DFT results

[r2SCAN+U] LaCo3O6 [C2/m]: density = 5.90 g/cm³, energy above competing phases = 6 meV/atom
[r2SCAN+rVV10] CuFeCl4 [P-42c]: density = 3.10 g/cm³, energy above competing phases = -32 meV/atom, cohesive energy = 3.40 eV/atom
[r2SCANh] Ra2AcTaO6 [P1]: formation energy = -3.18 eV per atom
[GGA-PBE] MgS2O7 [C2/c]: calculated least direct gap = 5.39 eV
[PBEsol+U+V (U and V by linear response)] Li4Fe3F12 [P1], element: Fe: largest moment of an atom by PBEsol+U+V = 3.90 μB
[GGA-PBE] AuCu3-type GdSn3: largest atomic moment = 6.93 μB, magnetisation = 0.00 T, size of the spin polarisation at Fermi level = 0.0 %, lead of parallel spins over the best other order = -13 meV per magnetic atom
[GGA-PBE] Li2FCl [P3m1]: formation energy = -2.32 eV per atom
[diffusion Monte Carlo on cohesion (with LDA's fixed nodes)] Pb2MgTeO6 [R-3]: cohesive energy by diffusion Monte Carlo = 4.16 eV per atom
[PBE+D3(BJ)] PtS2 [P-3m1], sheet, 4-layer stack: cleavage energy = 0.62 J/m²
[derived from perturbation theory for the dielectric response (r2SCAN)] TbBiTe3 [R3m]: largest principal refractive index = 3.83, mean Born charge of Bi = 4.48 e
[GGA-PBEsol] NiAs-type ScTe [P63/mmc]: resistivity times mean free path, ρλ (mean over directions) = 17.31 10⁻¹⁶ Ω m², resistivity times mean free path, ρλ (in the basal plane) = 21.42 10⁻¹⁶ Ω m², resistivity times mean free path, ρλ (along c) = 12.51 10⁻¹⁶ Ω m², Poisson's ratio (Hill average) = 0.269, longitudinal speed of sound in a polycrystal = 4.583 km/s, transverse speed of sound in a polycrystal = 2.575 km/s
[r²SCAN] TiCuGe [P63/mmc]: bulk modulus = 146 GPa
[HSE] LiCaBi [Pnma]: calculated least direct gap = 1.04 eV
[r²SCAN] Na3Sc(BO3)2 [P-1]: density = 2.90 g/cm³, cohesive energy = 5.73 eV/atom
[r²SCAN] YThPt2Ge4 [Immm]: density = 10.58 g/cm³, energy above competing phases = -29 meV/atom, cohesive energy = 5.56 eV/atom, states at Fermi level = 0.24 per eV per atom
[r²SCAN] KScO2 [R-3m]: lattice thermal conductivity in its best direction at 300 K by the Boltzmann equation in r2SCAN = 11.33 W/(m K), free path beyond which half of the heat is carried at 300 K by the Boltzmann equation in r2SCAN = 15.9 nm, mean lattice thermal conductivity with one isotope of each element at 300 K by the Boltzmann equation in r2SCAN = 10.02 W/(m K), share of the heat-carrying phonons' scattering that is by four-phonon collisions at 300 K by the Boltzmann equation in r2SCAN = 7 %
[GGA-PBE] NaTiS2 [R-3m]: density of states within about 0.2 eV of the Fermi level = 0.663 states/eV per atom, mean Fermi velocity = 2.933 10⁵ m/s
[optB88-vdW] BaAlSi [P-6m2]: formation energy = -0.54 eV per atom
[DFT-LDA] rock-salt CaSe [Fm-3m]: electron effective mass = 0.35 electron masses
[HSE06@PBE] SiGe [Pm], -0.8% uniaxial deformation along [010]: calculated smallest direct gap = 0.867 eV
[r2SCAN+rVV10] elpasolite Cs2NaYBr6 [Fm-3m]: formation energy = -2.11 eV per atom
[r2SCAN+rVV10] Se2S10 [Pnnm]: formation energy = 0.03 eV per atom
[r2SCAN+rVV10] Cd2AuInTe4 [I-42m]: bulk modulus = 47 GPa
[HSE06@PBE] PbBr2, sheet, double layer, interlayer rotation 180°, Br over a subsurface Br site: calculated smallest direct gap = 3.605 eV